When tetragonal ordered ZrFeIrGa0.5Al0.5 (P-4m2, tetragonal) is calculated with r²SCAN, the density of electronic states at εF is 0.36 per eV per atom.
When a F-for-O substitution in aragonite CaCO3 (Wyckoff position 4c at (0.1, 0.25, 0.58)) is calculated with r²SCAN with HSE06 band edges (remark: further charges may be stable), the (+/−) CTL above the VBM is 3.23 eV and the (+/−) CTL below the CBM is 2.98 eV.
When Gd3Bi5O12 (I-43m) is calculated with r²SCAN, the net spin moment is 0.35 μ_B/atom.
We ran r²SCAN on amorphous Mo77Co23 (remark: a learned potential made the glass; some cells are partly ordered; this method failed its lab check) and found that its lattice thermal conductivity κL at 300 K is 0.82 W/(m K).
We ran r²SCAN+U on trigonal PdNi2F6 (P-31m, trigonal) and found that its B/G is 2.84, its P-wave velocity VP is 5.45 km s⁻¹, its speed of sound (transverse waves) is 2.67 km s⁻¹, its mean sound velocity vm is 3.00 km s⁻¹, its θD is 390 K and its κph,min is 1.1 W/(m K).
When holes in CsLiMoO4 (F-43m) is calculated with r²SCAN + SOC, the S at carrier concentration 1e+18 cm⁻³ and T = 300 K is 814 μV K⁻¹, the S at carrier concentration 1e+19 cm⁻³ and T = 300 K is 616 μV K⁻¹, the S at carrier concentration 1e+20 cm⁻³ and T = 300 K is 418 μV K⁻¹ and the S at carrier concentration 1e+21 cm⁻³ and T = 300 K is 219 μV K⁻¹.
We ran r²SCAN on AgGa11Sn (C2/m) and found that its Fermi-level DOS projected onto Ag 4d orbitals (per eV per Ag atom) is 0.067, its Fermi-level DOS projected onto Ga 4s orbitals (per eV per Ga atom) is 0.098, its Fermi-level DOS projected onto Ga 4p orbitals (per eV per Ga atom) is 0.26, its Fermi-level DOS projected onto Sn 5s orbitals (per eV per Sn atom) is 0.079 and its Fermi-level DOS projected onto Sn 5p orbitals (per eV per Sn atom) is 0.39.
We ran r²SCAN+rVV10 on C18H26CuN4O8S2 (P-1) and found that its electron mass parallel to the b-axis is 14 mₑ.
We ran r²SCAN on orthorhombic GaZn3Ba2 (Fmmm, orthorhombic) and found that its real dielectric function ε1(633 nm) is -7.6 and its optical dielectric constant (imaginary part, 633 nm) is 7.4.
When tetragonal AgNi2CoN (P4/mmm, tetragonal) is calculated with r²SCAN, the plasma frequency is 3.23 eV, the rms Fermi velocity ⟨v_F²⟩^(1/2) is 2.87 ×10⁵ m/s, the minimum plasma frequency is 2.79 eV and the Drude plasma energy (maximum over directions) is 3.43 eV.
When Ba3BiO (Pm-3m) is calculated with r²SCAN+rVV10, the B0 is 44 GPa.
When tetragonal SnMgS2 (P4/nmm, tetragonal) (constrained to the MgSnSe2 lattice) is calculated with PBEsol (remark: doubtful), the strong-absorption edge at α = 10 × 10⁴ cm⁻¹ is 1.299 eV and the k at 589 nm is 0.942.